Simulation summary

When tantalum titanium oxide glass (Ta₀.₆₆Ti₀.₃₄O₂.₃₃) is calculated with r²SCAN with HSE06's shift (remark: a learned potential made the glass), the theoretical Tauc band gap is 4.27 eV and the refractive index n at λ = 633 nm is 2.212. When silicon aluminum magnesium oxide glass (Si₀.₅₃Al₀.₃₃Mg₀.₁₄O₁.₆₉₅) is calculated with r²SCAN with HSE06's shift (remark: a learned potential made the glass), the theoretical Tauc band gap is 6.309 eV and the refractive index n at λ = 633 nm is 1.566. When SiSrBaON glass (29.6 at.% Si, 5.3 at.% Sr, 2.6 at.% Ba, 53.1 at.% O and 9.4 at.% N) is calculated with r²SCAN with HSE06's shift (remark: a learned potential made the glass), the theoretical Tauc band gap is 5.670 eV and the refractive index n at λ = 633 nm is 1.623. We ran r²SCAN with HSE06's shift on SiAlCaON glass (26 at.% Si, 9.2 at.% Al, 4.8 at.% Ca, 38.4 at.% O and 21.6 at.% N) (remark: a learned potential made the glass) and found that its theoretical Tauc band gap is 5.348 eV and its refractive index n at λ = 633 nm is 1.739. We ran r²SCAN with HSE06's shift on YSiAlON glass (14.5 at.% Y, 12.9 at.% Si, 11.8 at.% Al, 51.7 at.% O and 9.1 at.% N) (remark: a learned potential made the glass) and found that its theoretical Tauc band gap is 5.22 eV and its refractive index n at λ = 633 nm is 1.824. When silicon aluminum boron oxide glass (Si₀.₃₉Al₀.₃₆B₀.₂₅O₁.₆₉₅) is calculated with r²SCAN with HSE06's shift (remark: a learned potential made the glass), the theoretical Tauc band gap is 6.878 eV and the refractive index n at λ = 633 nm is 1.513. We ran r²SCAN with HSE06's shift on Se-Ge-S-Sb glass (29 at.% Ge, 22 at.% S and 12 at.% Sb, balance Se) (remark: a learned potential made the glass; this method failed a lab check: Tauc gap, between like materials) and found that its theoretical Tauc band gap is 1.376 eV. When zirconium hafnium magnesium tantalum oxide glass (Zr₀.₆₅Hf₀.₁₄Mg₀.₁₃Ta₀.₀₈O₁.₉₁) is calculated with r²SCAN with HSE06's shift (remark: a learned potential made the glass), the theoretical Tauc band gap is 5.150 eV and the refractive index n at λ = 633 nm is 2.124.